DFT results

| crystal | space group | system | theory | remark | result |
|---|---|---|---|---|---|
| VInO4-III | - | In_i defect | r²SCAN with HSE06 band edges | - | zero phonon line (hole capture at charge +2) 2.47 eV; relaxation energy (hole capture at charge +2) 0.95 eV; mean phonon energy (hole capture at charge +2) 69 meV; lower bound on the Huang Rhys factor (hole capture at charge +2) 13.8; classical barrier to nonradiative capture (hole capture at charge +2) 0.60 eV; emission peak if radiative (hole capture at charge +2) 1.51 eV |
| GaPd6Zr | Cmmm, no. 65 | Cmmm ordering | PET-OMat-S (machine-learned potential) | - | formation energy -0.65 eV/atom |
| TiTa2 | P6_3/mmc, no. 194 | - | DFT-r2SCAN | - | volume 17.9 Å³/atom |
| LaAs2 | Cc, no. 9 | Sn_As defect, Wyck. 4a, frac. coords. 0.31 0.03 0.68, most defect-favoring growth limit | r²SCAN with HSE06 band edges | - | formation energy with Fermi level in mid gap 1.06 eV |
| Sn3Si3N8 | Pm | - | DFT-HSE06 | doubtful: it includes the strain energy of another functional's geometry | formation energy -0.35 eV/atom |
| Ti2SrO5 | Cmcm, no. 63 | - | DFT-r2SCAN | - | shear modulus 55.5 GPa; Young's modulus 148 GPa; Poisson ratio 0.33; density 4.48 g/cm³; hydrostatic bulk modulus 127 GPa; universal anisotropy index 2.0 |
| Cr2MgCuBa2F14 | C2/c, no. 15 | - | r²SCAN+U | - | calculated band gap 1.59 eV |
| SnSc2Te4 | C2/m, no. 12 | - | r²SCAN + spin-orbit coupling | The undoped crystal's own electrons and holes change the coefficient by 10 μV/K or more up to 10¹⁹ per cm³ at 300 K, up to 10²⁰ at 600 K and up to 10²⁰ at 900 K, and the second set's often at heavier doping and lower temperature too. Those values, of which some even have their sign reversed, hang on the gap, and on giving electrons and holes the same relaxation time. r2SCAN usually makes a gap too narrow. HSE06 gives these bands a gap of 0.27 eV | undoped Seebeck coefficient with scattering by density of states (300 K) 8 μV/K; undoped Seebeck coefficient with scattering by density of states (600 K) 44 μV/K; undoped Seebeck coefficient with scattering by density of states (900 K) 56 μV/K |
| ScAg2 | Cmcm | - | DFT-r2SCAN | - | interband ε2 (0.5 eV) 71; interband ε2 (0.75 eV) 38; interband ε2 (1 eV) 19; interband ε2 (1.25 eV) 19; interband ε2 (1.5 eV) 15; interband ε2 (2 eV) 9.8 |
| Mg2InTaO6 | R3 | - | DFT-r2SCAN | - | mean on site force constant (Mg) 166 N/m; mean on site force constant (In) 277 N/m; mean on site force constant (Ta) 522 N/m; mean on site force constant (O) 218 N/m |
| C12H16Cl4N2Pd | C2/m, no. 12 | - | r²SCAN+rVV10 | - | hole mass (along c) 13 m_e |
| RbNpAu2Sb2 | P-3m1 | - | r²SCAN+rVV10 | - | formation energy -0.65 eV/atom |